Computed values

- tetragonal MoPd₂Zn (I4/mmm, no. 139): MACE-MPA-0 (machine-learned potential) shear modulus (Hill average) 58.23 GPa, Young's modulus (Hill average) 156.1 GPa, elastic constant C11 196.6 GPa, elastic constant C12 144.3 GPa, elastic constant C13 137.0 GPa, elastic constant C33 238.7 GPa
- monoclinic HgGe₂ZnTe₄ (C2/m, no. 12): PET-OMat-S (machine-learned potential) shear modulus (Hill average) 12.65 GPa, Young's modulus (Hill average) 33.24 GPa, Poisson's ratio (Hill average) 0.313, longitudinal speed of sound in a polycrystal 2.569 km/s, transverse speed of sound in a polycrystal 1.339 km/s, elastic Debye temperature 148.5 K
- RbAgC2 (P4/mmm): SOGGA11 (remark: doubtful: it relaxed to a cell whose proportions differ from the given one's by over 8%) shear modulus (Hill average) 9.41 GPa, Young's modulus (Hill average) 24.23 GPa, elastic constant C11 20.26 GPa, elastic constant C12 5.22 GPa, elastic constant C13 1.88 GPa
- tetragonal Cd₂Hg₃Te₅ (I4̄m2, no. 119): SevenNet-l3i5 (machine-learned potential) shear modulus (Hill average) 11.98 GPa, Young's modulus (Hill average) 32.17 GPa, elastic constant C11 53.80 GPa, elastic constant C12 18.80 GPa, elastic constant C13 29.48 GPa, elastic constant C33 42.78 GPa
- AgZnPO4 (I-4): PBEsol shear modulus (Hill average) 17.57 GPa, Young's modulus (Hill average) 49.19 GPa, elastic constant C11 107.1 GPa, elastic constant C12 65.94 GPa, elastic constant C13 74.57 GPa
- tetragonal PbZnS₂ (P4/mmm, no. 123): MACE-MPA-0 (machine-learned potential) shear modulus (Hill average) 26.33 GPa, Young's modulus (Hill average) 68.97 GPa, elastic constant C11 95.49 GPa, elastic constant C12 48.75 GPa, elastic constant C13 38.27 GPa, elastic constant C33 103.0 GPa
- monoclinic SrLaGa₂ (P2₁/m, no. 11): MACE-MPA-0 (machine-learned potential) shear modulus (Hill average) 17.63 GPa, Young's modulus (Hill average) 44.92 GPa, Poisson's ratio (Hill average) 0.274, longitudinal speed of sound in a polycrystal 3.337 km/s, transverse speed of sound in a polycrystal 1.861 km/s, elastic Debye temperature 198.9 K
- hexagonal Ba₅SrB₂P₂O₆ (P6̄m2, no. 187): MACE-MPA-0 (machine-learned potential) shear modulus (Hill average) 30.03 GPa, Young's modulus (Hill average) 73.94 GPa, highest zone-centre vibration of the computed cell 1169 cm⁻¹, energy of mixing from Sr3BPO3 and Ba3BPO3 in the P63/mmc structure -4.842 meV/atom, Poisson's ratio (Hill average) 0.231, longitudinal speed of sound in a polycrystal 4.334 km/s